First-principles data

Ca<sub>12</sub>Bi<sub>4</sub>PN<sub>3</sub> (Im-3m, no. 229) / r²SCAN+rVV10 shifted to the HSE06 gap / absorption coefficient at 589 nm from direct transitions 15 per μm / maximum theoretical PV efficiency for a 0.5-micrometer-thick absorber (direct absorption only) 29.3 %
Ba3O2(O2) (C2/m) / PET-MAD, harmonic, on a structure that the potential relaxed and DFT didn't / lowest Γ-point optical phonon frequency from a machine-learned potential (negative if imaginary) 28 cm-1 / maximum phonon frequency at Γ from a machine-learned interatomic potential (no NAC) 955 cm-1 / MLIP-predicted frequency of the softest cell-doubling mode (negative for an unstable mode) 26 cm-1 / wavenumber of the largest imaginary mode from a machine-learned force field (written as negative, 0 if absent) 0 cm-1 / highest phonon frequency from a machine-learned interatomic potential 962 cm-1 / first moment of the normalised phonon DOS from a machine-learned potential 208 cm-1
K5Na(S2O6)2Cl2 (P4/mnc) / r²SCAN shifted to the HSE06 gap / static refractive index n(0) 1.59 / optical dielectric constant 2.51 / index of refraction at 589 nm 1.60 / double refraction at long wavelengths 0.000 / Δn(589 nm) 0.002 / Abbe number V<sub>d</sub> 58
Ba<sub>3</sub>ScU<sub>2</sub>O<sub>9</sub> (Cm, no. 8) / r²SCAN+U / average Bader charge of Ba 1.58 e / average Bader charge of Sc 2.10 e / average Bader charge of U 2.63 e / average Bader charge of O -1.35 e